Computed values

When LaY4Ta2O12 (Cm) is calculated with r²SCAN, the La–neighbour distance averaged over the 6 closest atoms is 2.437 angstrom and the Y–neighbour distance averaged over the 6 closest atoms is 2.336 angstrom.